Computed values

Y6GeTe3S2 (C2/m, #12) | r2SCAN+rVV10 | cell volume (24 atoms) 614.6 Å³ | volume per atom 25.61 Å³
Ta3SiC (Cmcm, #63) | PET-OMAD-S (machine-learned potential) | cell volume (Z = 4) 280.3 Å³
Ni4TiGeO8 (F-43m, #216) | rigid-ion Morse (force field) (remark: not the ground state) | cell volume (Z = 4) 579.8 Å³
Rb3Sb2Br9 (P-3m1, #164) | PBE+D3 | cell volume 506.9 Å³ | number of formula units Z 1 | volume per atom 36.21 Å³
Ga6PAs2Sb3 (P3m1, #156) | r2SCAN+D4 | cell volume (Z = 1) 300.0 Å³
Cu2GeTe3 (Immm, #71) | SOGGA | cell volume (12 atoms) 250.8 Å³
MgCdPbZnSe4 (I-4, #82) | PET-OMAD-S (machine-learned potential) | cell volume 452.5 Å³ | number of atoms in the cell 16
RbAuI2 (P4/mbm) | hybrid DFT (HSE06) | cell volume 366.7 Å³ | number of formula units Z 2 | volume per atom 45.84 Å³
orthorhombic BaCu2Se2 | DFT (r2SCAN) | cell volume (Z = 4) 433.5 Å³
NaBaZrBiO6 (P4/nmm, #129) | MACE-MPA-0 (machine-learned potential) | cell volume (20 atoms) 303.0 Å³ | volume per atom 15.15 Å³
ScGe2SbSe5 (Cm) | ωB97X | cell volume 520.3 Å³ | number of formula units Z 2 | volume per atom 28.91 Å³
Sc10CrBi5 (I422, #97) | DFT-PBE | cell volume 769.3 Å³ | number of formula units Z 2
NaNbSe2 (P63/mmc, #194) | DFT-PBE | cell volume (Z = 2) 166.1 Å³
Zr2CAs (R3m) | hybrid DFT (HSE06) | cell volume (hexagonal axes) 195.5 Å³ | number of atoms in the cell 12
Ag2ScSbO5 (C2, #5) | r2SCAN+rVV10 | cell volume (Z = 4) 536.0 Å³
TiNi3AlGa (Pmm2, #25) | DFT-PBEsol | cell volume (Z = 1) 73.27 Å³ | volume per atom 12.21 Å³
CoB (Cmcm) | HISS | cell volume (8 atoms) 58.92 Å³
RuAl2 (I4/mmm, #139) | DFT (r2SCAN) | cell volume 82.23 Å³ | number of atoms in the cell 6 | volume per atom 13.70 Å³
Zr8LiPdAg2 (I4/mmm, #139) | DFT-PBEsol | cell volume (24 atoms) 482.0 Å³
CoCu2In2 (P3m1, #156) | optPBE-vdW | cell volume 85.03 Å³ | number of formula units Z 1
ZrB (R-3m, #166) | DFT-PBE | cell volume (hexagonal axes) 166.9 Å³ | number of atoms in the cell 12
Ti2Si (P-62m, #189) | MS1 | cell volume (9 atoms) 142.0 Å³ | volume per atom 15.78 Å³
Sn2Zn3SSe4 (Cm, #8) | MACE-MPA-0 (machine-learned potential) | cell volume 471.9 Å³ | number of formula units Z 2
CaCo2Sb2 (I4/mmm) | DFT (r2SCAN) | cell volume 200.1 Å³ | number of atoms in the cell 10